LiF (space group P63/mmc) / DFT-r2SCAN / lowest optical phonon at the zone centre (negative if imaginary): 248.0 cm⁻¹ / mean electronic relative permittivity: 1.862 / long-wavelength refractive index (mean over directions): 1.365 / birefringence (extraordinary less ordinary index): 0.004; vs experimental value: LiF (Fm-3m): refractive index = 1.39 (visible spectrum); LiF (cubic, Fm-3m): electronic permittivity = 1.9
Y5PS4 (space group I4/m) / r2SCAN+rVV10 / bulk modulus: 100 GPa
Ag3UI2Br6 (space group C2/m) / r2SCAN+U / sizes of spin moments (with spin-orbit coupling, U): 1.20 μB
TiTaVC2 (space group C2) / DFT-r2SCAN / density: 8.403 g/cm³ / mean distance to the nearest neighbour: 2.093 Å / mean distance from Ta to its 4 nearest neighbours: 2.115 Å / mean distance from V to its 4 nearest neighbours: 2.084 Å
SrMg2FeH8 (space group P-3m1), at 300 K / DFT-r2SCAN / frequency below which heat is carried in 100 nm grains (50%): 102 cm-1 / frequency below which heat is carried in 100 nm grains (90%): 256 cm-1
Ti3AlO (001) surface (space group Cmcm), outermost layer TiAl, subsurface Ti and, on the other side, outermost layer Ti, subsurface O / DFT-r2SCAN / mean surface energy: 1.93 J/m² / mean tensile surface stress averaged over directions: 2.9 N/m
MgZnAl (space group Pnma) / DFT-r2SCAN / interband ε2 (0.5 eV): 69 / interband ε2 (0.75 eV): 62 / interband ε2 (1 eV): 56 / interband ε2 (1.25 eV): 67 / interband ε2 (1.5 eV): 38 / interband ε2 (2 eV): 33
Ir2Ga2Si (space group P-3m1) / DFT-PBEsol / bulk modulus: 199 GPa